DFT (r2SCAN) gives Ga4CuPdMg2 (Amm2, no. 38) an average QTAIM charge of Mg of 1.60 e, an average QTAIM charge of Pd of -1.43 e, an average QTAIM charge of Cu of -0.90 e and an average QTAIM charge of Ga of -0.22 e.
r2SCAN+rVV10 predicts that the (001) surface of Ge4Te3Se (P2/c) (ending in 2 Ge over Te3Se) has an azimuthally averaged tensile surface stress of 0.2 N/m.
DFT-PBEsol predicts that neutral Cu on the S site (next to 4 Sc) in CuSc5S8 (F-43m, no. 216) (28 atoms per supercell, pure elements as reference) has a ΔE_f of 5.05 eV.
r2SCAN+rVV10 predicts that ordered Mg0.2Hg0.4Cd0.4Te (I-4m2, no. 119) has a rigidity modulus of 13.4 GPa, a Young's modulus of 36.2 GPa, a ν of 0.36, a volumetric mass density of 6.22 g cm⁻³, an inverse volume compressibility of 42.0 GPa and a universal anisotropic index of 1.1.